Calculated properties

Q: What does DFT-r2SCAN give for AgCuSe3 in C2/c?
A: The net magnetic moment per formula unit is 0.00 μB.

Q: What does r²SCAN+rVV10 give for Cs2MgHgBr6 in Fm-3m?
A: The magnetic moment per formula unit is 0.00 μB.

Q: What does DFT-r2SCAN give for FeCo4Sn5 in P4/mmm (remark: another spin order may be lower)?
A: The magnetic moment per formula unit is 4.71 μB.

Task: estimate the DFT-r2SCAN result for Fe3Co2Ni3B4 in Cm (remark: another spin order may be lower).
Answer: net moment 10.38 μB per formula unit

Task: estimate the DFT-r2SCAN result for Th2WTeO10 in P-1.
Answer: total spin moment per formula unit 0.00 μB

Q: What does RPBE give for rhombohedral lanthanum ferrite in R-3c (remark: other calculations of this phase find no net moment)?
A: The total magnetic moment per formula unit is 3.28 μB.

Task: estimate the DFT-r2SCAN result for Zr8O2N3 in C2/m.
Answer: magnetic moment 0.00 μB per formula unit

Q: What does DFT-r2SCAN give for Ni2Pb3O8 in C2?
A: The net magnetic moment per formula unit is 0.00 μB.